According to r²SCAN+rVV10, C24H10N2Na2O18Zn4 (C2/m) has an electron effective mass for density of states calculations of 10 m_0, a CB effective density of states at 300 K of 8.3e+20 per cm³, an energy separation to the next conduction band of 0.24 eV, a mh of 22 m_0, a mh* (DOS) of 13 m_0 and a Nv at 300 K of 1.1e+21 per cm³.